1. BaAuZn2 (Cmcm): r2SCAN ⟨q_Bader⟩(Ba) 1.23 e, ⟨q_Bader⟩(Au) -1.14 e, ⟨q_Bader⟩(Zn) -0.04 e
2. rhombohedral Ti5C4O (R-3m): r2SCAN lattice parameter a 3.058 angstrom, c-axis length 37.43 angstrom, theoretical density 4.985 g cm⁻³, average distance from each atom to its closest neighbor 2.122 angstrom
3. tetragonal V-Cr compound VCr3 (P4/mmm): r2SCAN with spin–orbit coupling orbital moment per V atom (M ∥ c) -0.021 μ_B, orbital moment of V for a-axis magnetisation -0.019 μ_B
4. monoclinic copper tin telluride Cu5Sn2Te7 (C2): r2SCAN+rVV10 Cu 3d electron count per atom (filled states) 9.8, occupied Cu 3d band centre relative to E_F -2.50 eV, Sn 5s electron count per atom (filled states) 1.5, occupied Sn 5s band centre relative to E_F -8.09 eV, Sn 5p electron count per atom (filled states) 2.2, Te 5s electron count per atom (filled states) 1.8
5. tetragonal Tl2EuP4O12 (I-4): r2SCAN electron effective mass m* 1.60 m_0
6. aluminum diboride (0001)/tungsten diboride (0001) interface: r2SCAN+rVV10 work of separation 6.14 J m⁻², shortest interatomic distance across the interface 2.43 angstrom, contact potential difference 0.724 eV
7. Ti2WSn (P4/mmm): r2SCAN elastic tensor component C11 223 GPa, elastic tensor component C12 141 GPa, elastic tensor component C13 113 GPa, elastic tensor component C33 239 GPa, elastic tensor component C44 83.5 GPa, elastic tensor component C66 68.8 GPa
8. monoclinic zinc beryllium sulfide ZnBeS2 (Cm), for T = 600 K: r2SCAN frequency below which phonons contribute 50% of κ_L 57 cm-1, frequency below which phonons contribute 90% of κ_L 152 cm-1
9. monoclinic Bi2Te2O7 (C2/m): r2SCAN (remark: has imaginary modes; without LO-TO splitting) highest optical phonon frequency at Γ 713 cm-1
10. monoclinic LiYVWO6 (P21): r2SCAN+U with independent particles and r2SCAN+U's gap, where absorption reaches 1 per μm (remark: by direct transitions alone, 0.10 eV above the indirect gap) threshold energy hν for an absorption coefficient of 1 per micron 1.21 eV
11. rhombohedral titanium ruthenium sulfide Ti3RuS6 (R-3): r2SCAN elastic tensor component C15 -3.7 GPa
12. tetragonal yttrium magnesium palladium arsenide YMgPd5As2 (P4/mmm): r2SCAN K_0 129 GPa